Within LDA, the TiCo (001) surface (No. 63) (d_slab = 4.0 Å) is found to have a vacuum work function of 4.12 eV.
A neutral Ga vacancy defect (VGa) (next to 4 As) in ordered GaP0.375As0.375Sb0.25 (No. 38) (32-atom host supercell, chemical potentials taken from the elemental phases) was studied in LDA (remark: doubtful: it includes the strain energy of another functional's geometry), where its defect formation energy equals 3.14 eV.